Simulation summary

PBEsol gives Cd₆S₃Se₂Te in P31m a lowest optical phonon frequency at Γ (imaginary shown as negative) of 35.12 cm-1, a κl,avg (300 K) of 4.840 W/(m K), a lattice thermal conductivity κ⊥ (normal to c) at 300 K of 4.802 W/(m K), a c-axis component of the lattice thermal conductivity tensor at 300 K of 4.915 W/(m K) and an isotropic average of the lattice thermal conductivity tensor at 300 K in the absence of isotopic disorder of 4.917 W/(m K).
HSE06 predicts that Cs2Hg3Sn2S8 in P-1 has a lowest optical phonon frequency at Γ (imaginary shown as negative) of 23.55 cm-1.